Computed values

ordered InP₀.₄As₀.₆ [I-4m2, tetragonal], +0.8% isotropic strain within the (110) plane by hybrid DFT (HSE06) -> volume 27.5 A^3/atom
scandium carbide (Sc₄C₃) [I-43d, cubic], p-type transport by HSE06 + spin-orbit coupling -> (S²σ/τ)_max at T = 300 K 7.0 ×10¹⁰ W/(m K² s), (S²σ/τ)_max at T = 600 K 18 ×10¹⁰ W/(m K² s), (S²σ/τ)_max at T = 900 K 32 ×10¹⁰ W/(m K² s)
Pb₂GdSbO₆ [C2/m, monoclinic] by DFT (r2SCAN) -> volume 14.6 A^3/atom
strontium copper oxide (SrCu₂O₃) [Pmmn, orthorhombic], -0.5% uniaxial strain parallel to [001] by PBEsol+DMFT -> maximum long-time d-shell magnetic moment in the paramagnetic phase 0.790 μB, largest instantaneous d-shell magnetic moment 0.919 μB